Computed values

When YMg3Ag4 (space group #123) is calculated with DFT (r2SCAN), the E above hull is 38 meV/atom, the atomisation energy per atom is 2.81 eV/atom, the density of states at the Fermi level is 0.42 per eV per atom, the bare linear specific-heat coefficient γb is 7.92 mJ/(mol K²) and the ρ is 6.23 g cm⁻³.
When La3Rh2Sn4 (space group #12) is calculated with DFT (r2SCAN), the E above hull is 30 meV/atom, the atomisation energy per atom is 4.83 eV/atom, the density of states at the Fermi level is 0.60 per eV per atom, the bare linear specific-heat coefficient γb is 12.69 mJ/(mol K²), the ρ is 7.72 g cm⁻³ and the DFT+SOC formation energy is -0.863 eV/atom.
We ran DFT (r2SCAN) on V4WFe5 (space group #123) and found that its E above hull is 120 meV/atom, its atomisation energy per atom is 4.99 eV/atom, its density of states at the Fermi level is 0.74 per eV per atom, its bare linear specific-heat coefficient γb is 17.5 mJ/(mol K²), its ρ is 8.61 g cm⁻³ and its DFT+SOC formation energy is 0.006 eV/atom.
When HfCo3Ga2 (space group Cmmm) is calculated with DFT (r2SCAN), the E above hull is 63 meV/atom, the atomisation energy per atom is 4.67 eV/atom, the density of states at the Fermi level is 0.31 per eV per atom, the bare linear specific-heat coefficient γb is 4.32 mJ/(mol K²), the ρ is 10.46 g cm⁻³ and the DFT+SOC formation energy is -0.308 eV/atom.